Calculated properties

Ru2RhPt (space group P4mm); DFT-PBEsol; electronic density of states near the Fermi level (within about 0.2 eV) 1.070 states/eV per atom; mean carrier speed at the Fermi energy 4.905 10⁵ m/s; isotropic shear modulus μ (Hill approximation) 181.1 GPa; Young's modulus (Voigt–Reuss–Hill average) 456.2 GPa; elastic tensor component C11 618.6 GPa; elastic tensor component C12 119.6 GPa
A15 Nb₃Sb; DFT-PBE (remark: doubtful); electronic density of states near the Fermi level (within about 0.2 eV) 0.507 states/eV per atom
LuNi₂ Laves phase (space group Fd3̄m); DFT-PBE; electronic density of states near the Fermi level (within about 0.2 eV) 0.668 states/eV per atom
AlB2-type TaB₂ (space group P6/mmm), [11̄00]–[0001] shear strain: +3.6%; DFT-PBEsol; electronic density of states near the Fermi level (within about 0.2 eV) 0.318 states/eV per atom; mean carrier speed at the Fermi energy 8.864 10⁵ m/s; Drude plasma energy ħω_p averaged over directions 9.071 eV; orientationally averaged ρλ figure of merit 5.840 10⁻¹⁶ Ω m²; E_strained − E_unstrained 8.439 meV atom⁻¹; shear stress σs 8.276 GPa
B1 LaP, uniaxial [001] strain of -1.5%; DFT-PBEsol; electronic density of states near the Fermi level (within about 0.2 eV) 0.116 states/eV per atom; E_strained − E_unstrained 3.425 meV atom⁻¹; applied uniaxial stress (σ > 0 for tension) -2.793 GPa
epsilon-TiH₂ (space group I4/mmm); DFT-PBEsol; electronic density of states near the Fermi level (within about 0.2 eV) 0.379 states/eV per atom; mean carrier speed at the Fermi energy 2.501 10⁵ m/s; Drude plasma energy ħω_p averaged over directions 3.189 eV; intraband plasma energy for polarisation parallel to the basal plane 3.116 eV; c-axis Drude plasma frequency 3.330 eV; orientationally averaged ρλ figure of merit 14.89 10⁻¹⁶ Ω m²
NiCuAl3 (space group P3m1); PW91; electronic density of states near the Fermi level (within about 0.2 eV) 0.201 states/eV per atom
Ta₃WC₂ (space group P3m1); DFT (r2SCAN); electronic density of states near the Fermi level (within about 0.2 eV) 0.285 states/eV per atom; isotropic shear modulus μ (Hill approximation) 153.0 GPa; Young's modulus (Voigt–Reuss–Hill average) 389.6 GPa; elastic tensor component C11 508.7 GPa; elastic tensor component C12 169.6 GPa; elastic tensor component C13 170.6 GPa
NaAlGe (space group P4/nmm); DFT-PBEsol; electronic density of states near the Fermi level (within about 0.2 eV) 0.146 states/eV per atom; Drude plasma energy ħω_p averaged over directions 1.899 eV; intraband plasma energy for polarisation parallel to the basal plane 2.305 eV; orientationally averaged ρλ figure of merit 65.51 10⁻¹⁶ Ω m²; basal-plane ρλ 45.83 10⁻¹⁶ Ω m²
NbAs (space group P-6m2); MS2; electronic density of states near the Fermi level (within about 0.2 eV) 0.188 states/eV per atom; mean carrier speed at the Fermi energy 3.416 10⁵ m/s
HfRhGe (space group P6̄2m), at p = 2 GPa; LAK; electronic density of states near the Fermi level (within about 0.2 eV) 0.548 states/eV per atom
LaAgPb₂ (space group P4/nmm), at the lattice parameters of LaAgSb₂; optB88-vdW; electronic density of states near the Fermi level (within about 0.2 eV) 0.578 states/eV per atom
ScP₂ (space group P6/mmm); DFT-PBE; electronic density of states near the Fermi level (within about 0.2 eV) 0.472 states/eV per atom; mean carrier speed at the Fermi energy 8.104 10⁵ m/s
LiIrIn₂ (space group Fm3̄m); DFT (r2SCAN); electronic density of states near the Fermi level (within about 0.2 eV) 0.342 states/eV per atom; mean carrier speed at the Fermi energy 9.551 10⁵ m/s
PbCdSe₂ (space group P6̄m2), at the lattice parameters of PbZnSe₂; rev-vdW-DF2; electronic density of states near the Fermi level (within about 0.2 eV) 0.405 states/eV per atom
A15 V3Sn (space group Pm-3n); DFT-PBEsol; electronic density of states near the Fermi level (within about 0.2 eV) 1.460 states/eV per atom
Zr₂TaC₃ (space group P3̄m1); DFT-PBEsol; electronic density of states near the Fermi level (within about 0.2 eV) 0.252 states/eV per atom; Drude plasma energy ħω_p averaged over directions 5.099 eV; intraband plasma energy for polarisation parallel to the basal plane 5.028 eV; c-axis Drude plasma frequency 5.238 eV; orientationally averaged ρλ figure of merit 13.00 10⁻¹⁶ Ω m²; basal-plane ρλ 13.30 10⁻¹⁶ Ω m²
L21 ZrPd₂Al; DFT (LDA); electronic density of states near the Fermi level (within about 0.2 eV) 0.675 states/eV per atom; mean carrier speed at the Fermi energy 3.998 10⁵ m/s
rock-salt ZrN (space group Fm3̄m); WC; electronic density of states near the Fermi level (within about 0.2 eV) 0.322 states/eV per atom; mean carrier speed at the Fermi energy 10.53 10⁵ m/s
TaWMoC2 (space group R3m); DFT (r2SCAN); electronic density of states near the Fermi level (within about 0.2 eV) 0.501 states/eV per atom; Drude plasma energy ħω_p averaged over directions 4.222 eV; intraband plasma energy for polarisation parallel to the basal plane 4.431 eV; c-axis Drude plasma frequency 3.769 eV; orientationally averaged ρλ figure of merit 11.90 10⁻¹⁶ Ω m²; basal-plane ρλ 10.95 10⁻¹⁶ Ω m²
TiRu₂Al (space group P4/mmm); DFT-PBEsol; electronic density of states near the Fermi level (within about 0.2 eV) 0.596 states/eV per atom; mean carrier speed at the Fermi energy 4.222 10⁵ m/s; Drude plasma energy ħω_p averaged over directions 5.276 eV; intraband plasma energy for polarisation parallel to the basal plane 4.726 eV; c-axis Drude plasma frequency 6.233 eV; orientationally averaged ρλ figure of merit 9.469 10⁻¹⁶ Ω m²
HfTiCN (space group P3m1), at the lattice parameters of HfMoCN; r²SCAN+D3(BJ)-ATM; electronic density of states near the Fermi level (within about 0.2 eV) 0.558 states/eV per atom; mean carrier speed at the Fermi energy 3.249 10⁵ m/s
CaSi2Ge2 (space group P-3m1), on the lattice of CaAl2Ge2; DFT-PBEsol; electronic density of states near the Fermi level (within about 0.2 eV) 0.311 states/eV per atom; Drude plasma energy ħω_p averaged over directions 4.840 eV; intraband plasma energy for polarisation parallel to the basal plane 4.997 eV; c-axis Drude plasma frequency 4.512 eV; orientationally averaged ρλ figure of merit 17.79 10⁻¹⁶ Ω m²; basal-plane ρλ 18.03 10⁻¹⁶ Ω m²
CuAl₃ (space group I4/mmm); DFT (r2SCAN); electronic density of states near the Fermi level (within about 0.2 eV) 0.324 states/eV per atom; mean carrier speed at the Fermi energy 13.11 10⁵ m/s; Drude plasma energy ħω_p averaged over directions 10.58 eV; intraband plasma energy for polarisation parallel to the basal plane 10.77 eV; c-axis Drude plasma frequency 10.19 eV; orientationally averaged ρλ figure of merit 6.183 10⁻¹⁶ Ω m²
B2 AuZn; WC; electronic density of states near the Fermi level (within about 0.2 eV) 0.233 states/eV per atom; mean carrier speed at the Fermi energy 15.24 10⁵ m/s; Drude plasma energy ħω_p averaged over directions 9.491 eV; orientationally averaged ρλ figure of merit 8.155 10⁻¹⁶ Ω m²
AuAg₂Cd (space group P3̄m1), at the lattice parameters of AuAg₂In; DFT-PBEsol; electronic density of states near the Fermi level (within about 0.2 eV) 0.304 states/eV per atom; mean carrier speed at the Fermi energy 10.36 10⁵ m/s; Drude plasma energy ħω_p averaged over directions 7.613 eV; intraband plasma energy for polarisation parallel to the basal plane 7.506 eV; c-axis Drude plasma frequency 7.821 eV; orientationally averaged ρλ figure of merit 10.68 10⁻¹⁶ Ω m²
MnFe₂Co (space group P2/m); DFT-PBE; electronic density of states near the Fermi level (within about 0.2 eV) 1.225 states/eV per atom; spin polarization near the Fermi level 35.45 %; maximum spin magnetic moment on a single atom 2.299 μ_B
rock-salt HfC; DFT (LDA); electronic density of states near the Fermi level (within about 0.2 eV) 0.146 states/eV per atom; Drude plasma energy ħω_p averaged over directions 3.502 eV; orientationally averaged ρλ figure of merit 27.36 10⁻¹⁶ Ω m²
PtCu (space group I4₁/amd); DFT (r2SCAN); electronic density of states near the Fermi level (within about 0.2 eV) 0.721 states/eV per atom; mean carrier speed at the Fermi energy 3.047 10⁵ m/s; Drude plasma energy ħω_p averaged over directions 4.402 eV; intraband plasma energy for polarisation parallel to the basal plane 4.325 eV; orientationally averaged ρλ figure of merit 13.30 10⁻¹⁶ Ω m²; basal-plane ρλ 14.69 10⁻¹⁶ Ω m²
ordered W₀.₆Mo₀.₄ (space group R3̄m); optB88-vdW; electronic density of states near the Fermi level (within about 0.2 eV) 0.518 states/eV per atom
211 MAX phase Nb₂AlC, at p = 2 GPa; WC; electronic density of states near the Fermi level (within about 0.2 eV) 0.390 states/eV per atom
TiCuCoAl (space group P4mm); DFT-PBE; electronic density of states near the Fermi level (within about 0.2 eV) 0.753 states/eV per atom; mean carrier speed at the Fermi energy 2.842 10⁵ m/s